According to r2SCAN+rVV10 shifted to the HSE06 gap, C7H12O4 (P-1, triclinic) has a refractive index at long wavelengths of 1.59, an electronic permittivity of 2.53, a refractive index at 589 nm of 1.61, a birefringence at long wavelengths of 0.101, a birefringence at 589 nm of 0.105 and a Abbe number of 64. According to r²SCAN, AlCu4Zr (P6/mmm, hexagonal) has a states at the Fermi level per eV per atom of its element (Zr 4d) of 1.78, a states at the Fermi level per eV per atom of its element (Cu 3d) of 0.18 and a states at the Fermi level per eV per atom of its element (Al 3p) of 0.58.